DFT results

wurtz-stannite Cu₂ZnSiS₄, v(Cu) / HSE06 / transition level above valence band (0/-1) 0.16 eV / transition level below conduction band (0/-1) 2.51 eV
Ge₂As₂O₇ (P-1, No. 2) / r2SCAN / formation energy -1.49 eV per atom
Pt₃Au₆ZnHg₂ (Cmm2, No. 35), ε_biax = -2% in the (100) plane / r2SCAN+SOC / density of states within about 0.4 eV of the Fermi level 0.308 states/eV per atom
AgSeO₃ (P2₁/m, No. 11), ε_biax = +1.5% in the (001) plane / MACE-MPA-0 (machine-learned potential) (remark: without LO-TO splitting) / highest zone-center phonon frequency 795 cm⁻¹
SiO₂ (P6₁, No. 169) / r2SCAN, of the electrons alone, at long wavelengths / birefringence 0.005 / refractive index 1.460 [measured: SiO2 (amorphous, fused quartz): refractive index = 1.46 (visible); SiO2 (quartz, P3121): size of the birefringence = 0.009 (amethyst quartz)]
W₃MoTe₂Se₆ (P-6m2, No. 187) / r2SCAN+rVV10 (remark: without LO-TO splitting) / highest zone-center phonon frequency 349 cm⁻¹
TmOI(001) with a BP(110) overlayer / r2SCAN+rVV10 / work of separation 0.21 J/m² / shortest distance across 3.77 Å / interface dipole 0.10 eV
NbRuCoAg (Pmmm, No. 47) / PBEsol / lattice constant a 3.572 Å / lattice constant b 3.882 Å / lattice constant c 4.068 Å
In₃Se₄, atomically thin sheet / r2SCAN+rVV10 / density of states within about 0.4 eV of the Fermi level 0.170 states/eV per atom
HfZr₃N₄ (P4/mmm, No. 123) / mBEEF / computed band gap 0.00 eV
Sc₃NiN (Cmcm, No. 63) / r2SCAN / nearest neighbours (Sc–N) 2.24 Å / nearest neighbours (Sc–Ni) 2.63 Å
Co₃NiAl₄ (P4/mmm, No. 123) / r2SCAN / largest spin moment within a sphere 0.73 μB
BaIn2F8 (C2/m) / r2SCAN / electron mass (at 10° from [10−1]) 0.44 m_e / electron mass (at 17° from [101]) 0.52 m_e / electron mass (along b) 0.53 m_e
TmCu₂Si₂ (I4/mmm, No. 139) / r2SCAN / shear modulus 80.1 GPa / Young's modulus 199 GPa / Poisson ratio 0.24 / density 7.70 g/cm³ / hydrostatic bulk modulus 129 GPa / universal anisotropy index 0.15
InSbTe₂ (R3m, No. 160) / r2SCAN with spin–orbit coupling (remark: The undoped crystal's own electrons and holes change the coefficient by 10 μV/K or more up to 10²⁰ per cm³ at 300 K, up to 10²⁰ at 600 K and up to 10²⁰ at 900 K, and the second set's often at heavier doping and lower temperature too. Those values hang on the overlap, and on giving electrons and holes the same relaxation time. r2SCAN can close a real gap. HSE06 gives these bands no gap) / undoped conductivity over relaxation time (a, 300 K) 13 ×10¹⁸ per Ω m s / undoped conductivity over relaxation time (a, 600 K) 19 ×10¹⁸ per Ω m s / undoped conductivity over relaxation time (a, 900 K) 27 ×10¹⁸ per Ω m s / undoped conductivity over relaxation time (c, 300 K) 17 ×10¹⁸ per Ω m s / undoped conductivity over relaxation time (c, 600 K) 24 ×10¹⁸ per Ω m s / undoped conductivity over relaxation time (c, 900 K) 36 ×10¹⁸ per Ω m s
HfTi₂Pd (P4mm, No. 99) / r2SCAN / states at Fermi level with spin-orbit coupling 0.93 per eV per atom
RbMnAtO₆ (P312, No. 149) / r2SCAN / quadrupole coupling size (O) 7.67 MHz / highest NQR line (O) 2.13 MHz
AcTi₄S₈ (R-3m, No. 166) / r2SCAN / states at Fermi level with spin-orbit coupling 0.53 per eV per atom
La₄BiAs₂P (P2/m, No. 10) / r2SCAN+rVV10 / permittivity at 633 nm (ε1) 7.6 / permittivity at 633 nm (ε2) 8.4
CuAlTe₂(110) with an AlInAs₂(112) [zincblende (110)] overlayer, fit 2 / r2SCAN+rVV10 / work of separation 1.28 J/m² / shortest distance across 2.35 Å / interface dipole -0.05 eV
BeGeAs2 (I-42d), (101) surface / r2SCAN+rVV10 / surface energy 1.12 J/m²
WNi₃Cu₂ (Cm, No. 8) / r2SCAN / density 11.65 g/cm³ / cohesive energy 4.99 eV/atom / states at Fermi level 0.431 per eV per atom
MgZnSe₂ (R3m, No. 160) / PET-OMat-S (machine-learned potential) / volume 25.3 Å³ per atom
KBa4Cl10 (C2/m) / HSE06 / computed band gap 1.85 eV
C₁₃H₁₀N₂O₂ (P-1, No. 2) / r2SCAN+rVV10 / distance to the next valence band 0.00 eV
CrPt₅ (P-62m, No. 189) / PBEsol (remark: not the ground state) / net magnetic moment 0.40 μB per atom
AgCuSF6 (P1) / r2SCAN+rVV10 / volume 13.2 Å³ per atom
NiAgB₂F₈ (P-3m1, No. 164) / LDA+U / spin polarisation near the Fermi level -72.94 % / largest spin moment on one atom 1.406 μB
CoNiSi (Pnma) / r2SCAN / nearest neighbours (Co–Si) 2.26 Å / nearest neighbours (Ni–Si) 2.39 Å
BaLaZn2Ge2 (P-3m1), (10-11) surface, ending in La over Zn / r2SCAN / work function 2.51 eV
Hf2IrSi2 (C2/m), at 8 GPa / MACE-MPA-0 (machine-learned potential) / volume 15.9 Å³ per atom
Ag₆W₃O₈(TeO₃)₄ (C2/c, No. 15), Sb(Te), Wyckoff site 8f, x = 0.23, y = 0.37, z = 0.65 / r2SCAN with HSE06 band edges (remark: further charges may be stable) / unpaired electrons (charge 0) 1 / unpaired electrons (charge -1) 0.00